{"formula": "O3 Sr1 Zn2", "sg": "Immm, #71", "xc": "r2SCAN meta-GGA", "unit cell volume [Å³]": 147.6, "number of formula units Z": 2}
{"formula": "Si5GeN8", "sg": "R-3m", "xc": "MACE-MPA-0 (machine-learned potential)", "volume of the unit cell (hexagonal axes) [Å³]": 367.0, "number of formula units Z": 3}
{"formula": "Ge1 Ni3 S2", "sg": "P6_3/mmc, #194", "xc": "rev-vdW-DF2", "unit-cell volume [Å³]": 180.6, "number of atoms in the cell": 12, "volume per atom [Å³]": 15.05}
{"formula": "Hf1 Mo1 Ni1 Ti1", "sg": "F-43m, #216", "xc": "MS1", "unit cell volume (16 atoms) [Å³]": 249.3}
{"formula": "Hf3 O2 Ti1 Zr2", "sg": "Imm2, #44", "xc": "r2SCAN meta-GGA", "volume of the unit cell [Å³]": 267.4, "number of atoms in the cell": 16, "volume per atom [Å³]": 16.71}
{"formula": "BaHfSb2O8", "sg": "P-3m1", "xc": "r2SCAN meta-GGA", "conventional cell volume [Å³]": 213.6, "number of formula units Z": 1, "volume per atom [Å³]": 17.80}
{"formula": "Ag1 Al2 Si1 Sr1", "sg": "Imm2, #44", "xc": "PET-OMat-S (machine-learned potential)", "volume of the conventional unit cell [Å³]": 210.1, "number of formula units Z": 2}
{"formula": "Al3 As3 Bi1 Ga1", "sg": "R3m, #160", "xc": "DFT (PBEsol)", "cell volume V (hexagonal axes) [Å³]": 596.3, "number of formula units Z": 3, "volume per atom [Å³]": 24.84}
{"formula": "N1 O1 Sc2", "sg": "C2/m, #12", "xc": "GAM", "volume of the conventional unit cell [Å³]": 92.68, "number of formula units Z": 2}
{"formula": "Ba1 S3 Te1", "sg": "Pnma, #62", "xc": "r2SCAN+rVV10", "unit cell volume [Å³]": 564.8, "number of atoms in the cell": 20, "volume per atom [Å³]": 28.24}
{"formula": "As1 B3 In1 P3", "sg": "P3m1, #156", "xc": "HISS", "cell volume V (8 atoms) [Å³]": 121.5}
{"formula": "Al1 Cu2 Se3", "sg": "Cc, #9", "xc": "r2SCAN meta-GGA", "cell volume V [Å³]": 508.1, "number of formula units Z": 4}
{"formula": "Pt3 Ru1", "sg": "P4/mmm, #123", "xc": "PET-OMAD-S (machine-learned potential)", "unit cell volume [Å³]": 58.21, "number of atoms in the cell": 4}
{"formula": "As1 Ga4 N1 P2", "sg": "I-42m, #121", "xc": "r2SCAN+rVV10", "unit cell volume [Å³]": 287.4, "number of formula units Z": 2}
{"formula": "Fe3 Ga1 N1", "sg": "Pm-3m, #221", "xc": "r2SCAN meta-GGA", "cell volume (5 atoms) [Å³]": 50.44, "volume per atom [Å³]": 10.09}
{"formula": "Bi1 La1 O6 Sc2", "sg": "Pmc2_1, #26", "xc": "HSE06 hybrid DFT", "volume of the unit cell [Å³]": 263.2, "number of atoms in the cell": 20}
{"formula": "Se1 Sn1 Ta2 Te5", "sg": "Cm, #8", "xc": "r2SCAN+rVV10", "cell volume (Z = 2) [Å³]": 513.7}
{"formula": "Co1 Mo1", "sg": "Pmma, #51", "xc": "DFT (PBEsol)", "unit-cell volume [Å³]": 49.87, "number of formula units Z": 2}
{"formula": "C14 Laves phase CaLi2", "sg": "P63/mmc", "xc": "r2SCAN meta-GGA", "cell volume V [Å³]": 341.4, "number of atoms in the cell": 12}
{"formula": "C18H14N2", "sg": "Pc", "xc": "r2SCAN+rVV10", "unit cell volume [Å³]": 652.1, "number of atoms in the cell": 68, "volume per atom [Å³]": 9.590}
{"formula": "hcp CrH", "xc": "HSE06 hybrid DFT", "unit cell volume [Å³]": 35.16, "number of formula units Z": 2}
{"formula": "C1 Cl1 N1 Ni1", "sg": "Immm, #71", "xc": "r2SCAN meta-GGA", "cell volume (Z = 4) [Å³]": 281.6}
{"formula": "HfZr2Se6", "sg": "P-31m", "xc": "rev-vdW-DF2", "volume of the conventional unit cell (9 atoms) [Å³]": 227.4}
{"formula": "B3 Cu1 Nb5", "sg": "Pm, #6", "xc": "r2SCAN meta-GGA", "unit cell volume (Z = 8) [Å³]": 933.1}
{"formula": "RbLiCuAs", "sg": "P21/m", "xc": "r2SCAN meta-GGA", "volume of the unit cell (Z = 2) [Å³]": 205.4, "volume per atom [Å³]": 25.68}
{"formula": "O8 V1 W2 Y1", "sg": "P2/c, #13", "xc": "r2SCAN+U", "unit-cell volume (Z = 2) [Å³]": 285.1, "volume per atom [Å³]": 11.88}
{"formula": "Au1 C2 Cs1 N2", "sg": "R-3, #148", "xc": "DFT (PBE)", "cell volume V (hexagonal axes) [Å³]": 1702, "number of atoms in the cell": 54}
{"formula": "Hf1 Mg2 O4", "sg": "C2/m, #12", "xc": "WC", "conventional cell volume (Z = 2) [Å³]": 179.2}
{"formula": "Ge1 P2 Pb1", "sg": "P3m1, #156", "xc": "DFT-LDA", "unit cell volume [Å³]": 106.1, "number of formula units Z": 1}
{"formula": "Co2 O24 P6 Te1 Ti3", "sg": "R3, #146", "xc": "r2SCAN+U", "unit cell volume (hexagonal axes, 108 atoms) [Å³]": 1339}
{"formula": "Au2 Cl1 H1 Rb4", "sg": "P2/m, #10", "xc": "r2SCAN meta-GGA", "cell volume [Å³]": 297.3, "number of atoms in the cell": 8}
{"formula": "rock-salt RbF", "sg": "Fm-3m", "xc": "r2SCAN meta-GGA", "volume of the unit cell [Å³]": 179.0, "number of atoms in the cell": 8}